Compound	Symmetry	Method	Fermi-level density of states [per eV per atom]
Ni5PdTe12	C2/m	r2SCAN+rVV10	0.46